Calculated properties

Ba4Nb3O10 in #139; DFT-r2SCAN; Δa/a (%) per 1% ΔV/V: 0.32; percent c-axis strain at 1% volumetric strain: 0.37
Te2O3F2 in P-1; r2SCAN+rVV10; Δa/a (%) per 1% ΔV/V: 0.44; axial strain εb (%) at a volume strain of 1%: 0.24; percent c-axis strain at 1% volumetric strain: 0.28
CaPd2As2 in #139; DFT-r2SCAN; Δa/a (%) per 1% ΔV/V: 0.40; percent c-axis strain at 1% volumetric strain: 0.20
YMgIn in #189; DFT-r2SCAN; Δa/a (%) per 1% ΔV/V: 0.36; percent c-axis strain at 1% volumetric strain: 0.28